First-principles data

We ran r²SCAN+U+rVV10 on chromium pentafluoride in Pbcm, No. 57 and found that its rms vibrational amplitude of chromium along a single axis at T = 298 K is 0.128 Å and its rms vibrational amplitude of fluorine along a single axis at T = 298 K is 0.168 Å.
When Fe7Mn in I4/mmm, No. 139 is calculated with r2SCAN meta-GGA, the rms vibrational amplitude of manganese along a single axis at T = 298 K is 0.078 Å and the rms vibrational amplitude of iron along a single axis at T = 298 K is 0.072 Å.